DFT results

crystal & space group & theory & result \\
\hline
Y2CuAu3Si4 & P-4m2 & r2SCAN & E$_{hull}$ 58 meV atom⁻¹; crystal binding energy relative to isolated atoms 4.66 eV per atom; density of states at the Fermi energy 0.25 per eV per atom; γ$_{bare}$ 5.8 mJ/(mol K²); density ρ 8.77 g cm⁻³; formation enthalpy with spin-orbit coupling -0.587 eV per atom \\
MgCrSe$_{2}$ & P4/mmm & r2SCAN & E$_{hull}$ 27 meV atom⁻¹; crystal binding energy relative to isolated atoms 3.63 eV per atom; density of states at the Fermi energy 0.20 per eV per atom; γ$_{bare}$ 1.88 mJ/(mol K²); density ρ 4.95 g cm⁻³ \\
LaMg$_{9}$Rh$_{3}$ & C2/m & r2SCAN & E$_{hull}$ 77 meV atom⁻¹; crystal binding energy relative to isolated atoms 3.03 eV per atom; density of states at the Fermi energy 0.67 per eV per atom; γ$_{bare}$ 20.5 mJ/(mol K²); density ρ 4.29 g cm⁻³ \\
NiRh2Se4 & Fd-3m & r2SCAN & E$_{hull}$ 0.0 meV atom⁻¹; crystal binding energy relative to isolated atoms 4.15 eV per atom; density of states at the Fermi energy 0.39 per eV per atom; γ$_{bare}$ 6.44 mJ/(mol K²); density ρ 7.35 g cm⁻³ \\
CuAu$_{14}$Ga & Amm2 & r2SCAN & E$_{hull}$ 26 meV atom⁻¹; crystal binding energy relative to isolated atoms 3.43 eV per atom; density of states at the Fermi energy 0.30 per eV per atom; γ$_{bare}$ 11.4 mJ/(mol K²); density ρ 17.53 g cm⁻³; formation enthalpy with spin-orbit coupling -0.015 eV per atom \\
Mg$_{3}$Zn$_{4}$Ga$_{2}$ & C2/m & r2SCAN & E$_{hull}$ 52 meV atom⁻¹; crystal binding energy relative to isolated atoms 1.96 eV per atom; density of states at the Fermi energy 0.28 per eV per atom; γ$_{bare}$ 5.85 mJ/(mol K²); density ρ 5.10 g cm⁻³ \\
ZrMn$_{2}$Pt$_{9}$ & P4/mmm & r2SCAN & E$_{hull}$ 8 meV atom⁻¹; crystal binding energy relative to isolated atoms 5.99 eV per atom; density of states at the Fermi energy 0.73 per eV per atom; γ$_{bare}$ 20.8 mJ/(mol K²); density ρ 17.56 g cm⁻³; formation enthalpy with spin-orbit coupling -0.689 eV per atom \\
Nb$_{5}$Al$_{3}$B & P6$_{3}$/mcm & r2SCAN & E$_{hull}$ 15 meV atom⁻¹; crystal binding energy relative to isolated atoms 5.93 eV per atom; density of states at the Fermi energy 0.40 per eV per atom; γ$_{bare}$ 8.55 mJ/(mol K²); density ρ 6.46 g cm⁻³ \\
Cu$_{5}$Zn & C2/m & r2SCAN & E$_{hull}$ 12 meV atom⁻¹; crystal binding energy relative to isolated atoms 3.53 eV per atom; density of states at the Fermi energy 0.27 per eV per atom; γ$_{bare}$ 3.78 mJ/(mol K²); density ρ 9.01 g cm⁻³ \\
CeTh$_{5}$S$_{6}$ & C2/m & r2SCAN & E$_{hull}$ 3 meV atom⁻¹; crystal binding energy relative to isolated atoms 6.37 eV per atom; density of states at the Fermi energy 0.63 per eV per atom; γ$_{bare}$ 17.9 mJ/(mol K²); density ρ 8.78 g cm⁻³; formation enthalpy with spin-orbit coupling -2.077 eV per atom \\
LaRuZn$_{2}$ & Pnma & r2SCAN & E$_{hull}$ 0.0 meV atom⁻¹; crystal binding energy relative to isolated atoms 3.66 eV per atom; density of states at the Fermi energy 0.63 per eV per atom; γ$_{bare}$ 5.92 mJ/(mol K²); density ρ 7.87 g cm⁻³ \\
AuSn$_{2}$As$_{3}$ & Cc & r²SCAN+rVV10 & E$_{hull}$ 58 meV atom⁻¹; crystal binding energy relative to isolated atoms 3.35 eV per atom; density of states at the Fermi energy 0.07 per eV per atom; γ$_{bare}$ 1.08 mJ/(mol K²); density ρ 6.72 g cm⁻³; formation enthalpy with spin-orbit coupling -0.032 eV per atom \\